DFT results

Within r²SCAN+D3(BJ), SeO2 [P42/mbc] is found to have a unit-cell volume of 348.3 Å³ and a number of atoms in the cell of 24.
Within MACE-MPA-0+D3(BJ) (machine-learned potential), ordered Ga$_{0.2}$Al$_{0.8}$Sb [R3m] is found to have a unit-cell volume (hexagonal axes) of 866.4 Å³, a number of atoms in the cell of 30 and a volume per atom of 28.88 Å³.
karrooite (MgTi2O5) [Cmcm] was studied in LAK, where its unit-cell volume equals 368.3 Å³ and its number of formula units Z equals 4.
Within DFT (PBEsol), Li$_4$PCl [R$\bar{3}$m] is found to have a unit-cell volume (hexagonal axes, Z = 3) of 319.3 Å³.